{"compound": "tetragonal Cs3MnO4", "space_group": "I-42m", "method": "DFT-HSE06", "highest spin magnetic moment among all atomic sites [Bohr magnetons]": 1.798}